Simulation summary

Y3PTe2 (C2/m) by r2SCAN+rVV10 → nearest neighbours (Y–P) 2.79 Å, nearest neighbours (Y–Te) 3.01 Å
Mg2V2O7 (P-1) by derived from HSE06, and from the study of self-trapping (r2SCAN, with the carrier's self-interaction removed), with any spin-orbit correction → calculated band gap, with any spin-orbit shift, less the depth of the self-trapped electron's level 2.56 eV
Li2Cu2O3 (I4_1/amd) by hybrid DFT (HSE06) → calculated band gap 0.00 eV
Te2Se (P2_12_12), temperature: 300, bands: hse06, carriers: holes, doping: 19 by AMSET without the carriers' screening of phonons (r2SCAN's bands fitted to HSE06's, with spin-orbit coupling) → mobility of holes at 300 K by AMSET 16 cm²/(V s), mobility of holes at 300 K by AMSET along the second-best axis 16 cm²/(V s), share of polar phonons in the pure crystal's scattering of holes at 300 K 86 %, rate at which polar phonons scatter holes in the pure crystal at 300 K 98.4 per ps, mobility with 10¹⁹ holes per cm³ at 300 K by AMSET 13 cm²/(V s), conductivity with 10¹⁹ holes per cm³ at 300 K by AMSET 21 S/cm
TaZrCrMo3 (R3m), on the lattice of HfZrCrMo3 by DFT-PBEsol → lowest optical phonon at the zone centre (negative if imaginary) 122.0 cm⁻¹
TmIn3 (Pm-3m) by DFT (r2SCAN) → states at the Fermi level 0.48 per eV per atom
vanadium pentoxide (V2O5) (C2/m), F substitutional on O (F_O), site 4i at 0.15 0 0.48 by r2SCAN+rVV10 with HSE06 band edges (remark: further charges may be stable) → zero phonon line (hole capture at charge 0) 2.62 eV, relaxation energy (hole capture at charge 0) 0.38 eV, mean phonon energy (hole capture at charge 0) 82 meV, lower bound on the Huang Rhys factor (hole capture at charge 0) 4.7, classical barrier to nonradiative capture (hole capture at charge 0) 3.26 eV, emission peak if radiative (hole capture at charge 0) 2.24 eV
V2CrMn (Fm-3m) by DFT (r2SCAN) → net magnetic moment 0.15 μB per atom